Computed values

crystal & symmetry & method & result \\
\hline
Cl$_{3}$CsSb & Pm$\bar{3}$m & r2SCAN+rVV10 & ħω_p,a 4.41 eV; b-axis plasma frequency 4.41 eV; Drude plasma frequency for E ∥ c 4.41 eV; maximum directional plasma frequency ω$_{p}$,max 4.41 eV \\
AgMnZn$_{2}$ & Fm$\bar{3}$m & DFT-r2SCAN & σ$_{abs}$/V for a small spherical nanoparticle in water at λ = 400–700 nm 26 μm²/μm³; σ$_{abs}$/V for a small spherical nanoparticle in water at λ = 700–1350 nm 4.0 μm²/μm³ \\
Sc4TaCo5 & P4/mmm & DFT-r2SCAN & electronic DOS at the Fermi energy 0.40 per eV per atom \\
ordered Rb$_{0.25}$Li$_{0.75}$ZnF$_{3}$ & Im$\bar{3}$ & DFT-r2SCAN & main component V$_{zz}$ of the EFG tensor at Rb 0.00 ×10²¹ V/m²; main component V$_{zz}$ of the EFG tensor at Li 0.29 ×10²¹ V/m²; electric field gradient asymmetry η at the lithium nucleus 0.08; Li quadrupolar coupling constant C$_{Q}$ (absolute value) 0.281 MHz; Li NQR frequency ν$_{NQR}$ (highest line) 0.141 MHz; main component V$_{zz}$ of the EFG tensor at Zn 1.46 ×10²¹ V/m² \\